Cd5 S6 Te2 Zn3 [R3m], neutral Te vacancy (V_Te) (site 1 of 2), 48-atom cell, chemical potentials of the pure elements
functional: r2SCAN+D3(BJ)
remark: doubtful: it includes the strain energy of another functional's geometry
E_f: 1.1 eV

Cd3 Pb4 Se8 Sn1 [Pm], neutral Se vacancy (V_Se) (site 5 of 8), 32-atom cell, chemical potentials of the pure elements
functional: PBEsol
E_f: 1.8 eV